DFT results

| Crystal | Symmetry | Theory | Result |
|---|---|---|---|
| GeSi3O8 | Cmmm, #65 | PBE | unit cell volume 202.8 Å³; number of formula units Z 2; volume per atom 8.449 Å³ |
| TaNbCN | Pm, #6 | LDA | unit cell volume (Z = 2) 104.9 Å³ |
| HfPtSe4 | C2/m, #12 | PBE+D3(BJ) | unit cell volume (Z = 2) 272.7 Å³; volume per atom 22.72 Å³ |
| TaReS2Te2 | P-6m2, #187 | PBE+D3(BJ) | unit cell volume 120.2 Å³; number of formula units Z 1; volume per atom 20.03 Å³ |
| SrCaSi | F-43m, #216 | MACE-MPA-0 (machine-learned potential) | unit cell volume 389.8 Å³; number of formula units Z 4; volume per atom 32.49 Å³ |
| PbHg4Se2Te3 | I-4m2, #119 | LDA | unit cell volume 647.8 Å³; number of atoms in the cell 20 |
| K2NaGeOF5 | I4mm, #107 | SevenNet-l3i5 (machine-learned potential) | unit cell volume (Z = 2) 295.3 Å³; volume per atom 14.77 Å³ |
| Tl2Ag2SeTe | P-6m2 | MACE-MPA-0 (machine-learned potential) | unit cell volume 178.9 Å³; number of formula units Z 1; volume per atom 29.81 Å³ |
| Si3Al5 | Cmmm, #65 | LDA | unit cell volume (Z = 2) 240.6 Å³; volume per atom 15.04 Å³ |
| ScZrTi2Sb2 | I4mm | HSE06 | unit cell volume (Z = 2) 245.7 Å³ |
| Sc3Ti2Pt3C | P63/mcm | r²SCAN | unit cell volume 293.0 Å³; number of atoms in the cell 18 |
| Sc3AlTe6 | R-3, #148 | PBEsol | unit cell volume (hexagonal axes, Z = 3) 820.9 Å³; volume per atom 27.36 Å³ |